## B2 YCu
GGA-PBE results
cell volume V (2 atoms): 42.20 Å³

## In5GaSb6 (P3m1)
GGA-PBE results
cell volume V: 425.4 Å³
number of formula units Z: 1
volume per atom: 35.45 Å³

## β-trisilicon tetranitride
r²SCAN results
cell volume V (14 atoms): 145.5 Å³

## monoclinic V2Te (#12)
PET-OMat-S (machine-learned potential) results
cell volume V: 427.0 Å³
number of atoms in the cell: 24
volume per atom: 17.79 Å³